First-principles data

La3Zn2 [No. 71]; DFT-HSE06; density of states within about 0.2 eV of the Fermi level: 0.967 states/eV per atom
MoPt2Zn [No. 123]; LDA (VWN); density of states within about 0.2 eV of the Fermi level: 0.567 states/eV per atom; mean Fermi velocity: 4.605 10⁵ m/s
AgCuAl3 [I4mm], (110) surface, 11.9 Å film; DFT-PBEsol (remark: doubtful); density of states within about 0.2 eV of the Fermi level: 0.457 states/eV per atom
Pb2MnNSb [No. 123], lattice parameters set to Pb2CaNSb values; DFT-HSE06; density of states within about 0.2 eV of the Fermi level: 0.145 states/eV per atom; spin polarisation near the Fermi level: -48.99 %; largest spin moment on one atom: 4.566 μB
B2 RhGa [No. 221]; TM; density of states within about 0.2 eV of the Fermi level: 0.401 states/eV per atom; mean Fermi velocity: 4.781 10⁵ m/s
CaZn2GaAl [Imm2], (100) surface, 10.2 Å film; DFT-HSE06 (remark: doubtful); density of states within about 0.2 eV of the Fermi level: 0.320 states/eV per atom
YPtPdIn, (110) film, about 12 Å thick, with Al for the outermost In; DFT-HSE06 (remark: doubtful); density of states within about 0.2 eV of the Fermi level: 0.500 states/eV per atom
MgYRh (10-10) surface [No. 189], thickness t = 18.8 Å; DFT-HSE06; density of states within about 0.2 eV of the Fermi level: 0.432 states/eV per atom
InPSTe2 [No. 44], P = 1 GPa; DFT-PBEsol (remark: doubtful: it relaxed to a cell whose proportions differ from the given one's by over 8%); density of states within about 0.2 eV of the Fermi level: 0.423 states/eV per atom
VTe2 [No. 160], lattice parameters set to TaTe2 values; DFT-HSE06; density of states within about 0.2 eV of the Fermi level: 0.251 states/eV per atom; spin polarisation near the Fermi level: 48.56 %; largest spin moment on one atom: 1.528 μB
beta-TiBr3 [P63/mcm], at 3 GPa; r2SCAN+rVV10 (remark: doubtful: the k-mesh, or the interpolation on it, may be too coarse); density of states within about 0.2 eV of the Fermi level: 0.630 states/eV per atom; spin polarisation near the Fermi level: 52.11 %; largest spin moment on one atom: 0.129 μB
AuCu [Pm-3m]; DFT-HSE06; density of states within about 0.2 eV of the Fermi level: 0.229 states/eV per atom; mean Fermi velocity: 15.59 10⁵ m/s
Sc6RhAs2 (10-10) surface [No. 189], thickness t = 12.7 Å; DFT-HSE06; density of states within about 0.2 eV of the Fermi level: 0.641 states/eV per atom
Ag5CoAl4 [No. 123], lattice parameters set to Ir5CoAl4 values; DFT-PBEsol; density of states within about 0.2 eV of the Fermi level: 0.417 states/eV per atom; spin polarisation near the Fermi level: -45.24 %; largest spin moment on one atom: 1.188 μB
TaWNb [Amm2]; DFT-r2SCAN; density of states within about 0.2 eV of the Fermi level: 0.935 states/eV per atom; Drude plasma energy (mean over directions): 7.479 eV; resistivity times mean free path, ρλ (mean over directions): 5.933 10⁻¹⁶ Ω m²
rock-salt TaC [No. 225], ε_biax = -1.5% in the (110) plane, all other strains zero; AM05; density of states within about 0.2 eV of the Fermi level: 0.294 states/eV per atom; mean Fermi velocity: 9.897 10⁵ m/s; energy relative to the unstrained cell: 13.33 meV/atom; mean in-plane stress, positive in tension: -13.64 GPa
BaMgAl3 [No. 119], -1% uniaxial strain parallel to [100]; DFT-PBEsol; density of states within about 0.2 eV of the Fermi level: 0.350 states/eV per atom; energy relative to the unstrained cell: 0.521 meV/atom; uniaxial stress, positive in tension: -0.718 GPa
YAuAl2 [No. 63]; DFT-HSE06; density of states within about 0.2 eV of the Fermi level: 0.251 states/eV per atom
AgNi2Ga [No. 123], lattice parameters set to PdNi2Ga values; LAK; density of states within about 0.2 eV of the Fermi level: 0.360 states/eV per atom; mean Fermi velocity: 3.560 10⁵ m/s; largest spin moment on one atom: 0.000 μB
Ni2In2Ge [No. 164]; MS2; density of states within about 0.2 eV of the Fermi level: 0.350 states/eV per atom
Hf2AlC MAX phase [No. 194]; DFT-r2SCAN; density of states within about 0.2 eV of the Fermi level: 0.271 states/eV per atom; shear modulus (Hill average): 115.0 GPa; Young's modulus (Hill average): 272.7 GPa; elastic constant C11: 308.9 GPa; elastic constant C12: 65.97 GPa; elastic constant C13: 68.94 GPa
Hf4NbGa3 [No. 139]; DFT-r2SCAN; density of states within about 0.2 eV of the Fermi level: 0.312 states/eV per atom
Cu3Au-type PdCu3, +1.5% uniaxial strain parallel to [110]; r2SCAN+rVV10 (remark: doubtful: the k-mesh, or the interpolation on it, may be too coarse); density of states within about 0.2 eV of the Fermi level: 0.358 states/eV per atom; mean Fermi velocity: 7.295 10⁵ m/s
rutile-type IrO2, under uniaxial strain of +2% in the [100] direction, other dimensions fixed; DFT-r2SCAN; density of states within about 0.2 eV of the Fermi level: 0.496 states/eV per atom; energy relative to the unstrained cell: 4.449 meV/atom; uniaxial stress, positive in tension: 6.593 GPa